DFT results

## Cl2LuS2Sc (space group Pmm2)
r²SCAN+D3(BJ) results
unit cell volume (6 atoms): 144.5 Å³

## GaMnO3 (space group P63/mmc)
MACE-MPA-0 (machine-learned potential) results
unit cell volume: 109.6 Å³
number of atoms in the cell: 10
volume per atom: 10.96 Å³

## MgZn2Hg2Te5 (space group Imm2)
r²SCAN results
cell volume (20 atoms): 645.1 Å³

## AgAl6B60La11 (space group Pmm2)
r²SCAN results
unit cell volume: 877.5 Å³
number of formula units Z: 1